C26H28Cl2CuN4O8 in P-1 by r²SCAN+rVV10 → net spin moment 0.0 μ_B/atom
Co21NiPt2 in Immm by DFT (r2SCAN) → net spin moment 1.7 μ_B/atom
HfRu5Cu2 in No. 139 by DFT (r2SCAN) → net spin moment 0.6 μ_B/atom
Mn15Co in No. 65, on the lattice of V15Co by DFT (r2SCAN) (remark: doubtful) → net spin moment 3.4 μ_B/atom
Sr9Mg4AgBi9 in No. 26 by r²SCAN+rVV10 → net spin moment 0.0 μ_B/atom
WOI3 in P42/mnm by r²SCAN+U+rVV10 → net spin moment 0.0 μ_B/atom
NiIrCo2 in No. 22 by r²SCAN+rVV10 → net spin moment 1.4 μ_B/atom
Sc5Co2IrIn2 in No. 127 by DFT (r2SCAN) → net spin moment 0.0 μ_B/atom
Sr2RuRhO6 in No. 148 by mBEEF → net spin moment 0.3 μ_B/atom
Rb5AgRh4I18 in No. 156 by vdW-DF-cx → net spin moment 0.0 μ_B/atom
BaLaCoO4 in No. 8 by r²SCAN+U → net spin moment 0.3 μ_B/atom
Mn3Al4 in No. 71 by DFT (r2SCAN) (remark: the magnetic order is undecided) → net spin moment 0.0 μ_B/atom